crystal & space group & theory & remark & result \\
\hline
tetragonal In2CaSe4 & I422 & BEEF-vdW & - & unit cell volume (14 atoms) 410.2 Å³; volume per atom 29.30 Å³ \\
tetragonal VPd2LaO6 & P4_2/mcm & r²SCAN & - & unit cell volume 258.2 Å³; number of atoms in the cell 20 \\
cubic MoCsF3 & Pm-3m & GGA-PBEsol & - & unit cell volume 87.68 Å³; number of formula units Z 1 \\
Ta2MoW2CrN6 & C2/m & PET-OMat-S (machine-learned potential) & - & unit cell volume 242.4 Å³; number of formula units Z 2 \\
Au & Fm-3m & GGA-PBEsol & - & unit cell volume (4 atoms) 68.10 Å³ \\
monoclinic Cd2Zn2S2SeTe & C2 & r²SCAN & - & unit cell volume 404.7 Å³; number of formula units Z 2 \\
hexagonal AlCdCe3S7 & P6_3 & r²SCAN & - & unit cell volume (24 atoms) 553.2 Å³ \\
orthorhombic Pb3Si2C3 & Fmm2 & GGA-PBEsol & - & unit cell volume (32 atoms) 612.2 Å³ \\
monoclinic Cu4NiCo & P2/m & GGA-PBEsol & - & unit cell volume 65.81 Å³; number of atoms in the cell 6 \\
Ti2SnO6 & P-31m & r²SCAN & - & unit cell volume 96.75 Å³; number of atoms in the cell 9 \\
tetragonal Sn2HgMgP4 & I-4 & HSEsol & - & unit cell volume 392.4 Å³; number of atoms in the cell 16 \\
marcasite-type OsP2 & - & GGA-PBEsol & - & unit cell volume 87.31 Å³; number of formula units Z 2 \\
tetragonal WO3 & P-42_1m & rVV10 & - & unit cell volume 231.6 Å³; number of formula units Z 4; volume per atom 14.48 Å³ \\
monoclinic Hf2WNbO8 & Cm & PET-OMat-S (machine-learned potential) & doubtful: it relaxed to a cell whose proportions differ from the given one's by over 8% & unit cell volume 335.7 Å³; number of atoms in the cell 24; volume per atom 13.99 Å³ \\
orthorhombic RhAs & Pnma & PET-OMat-S (machine-learned potential) & - & unit cell volume 127.5 Å³; number of formula units Z 4; volume per atom 15.93 Å³ \\
tetragonal CuCo2Ta3 & P4/mmm & MACE-MPA-0 (machine-learned potential) & - & unit cell volume (Z = 1) 86.79 Å³ \\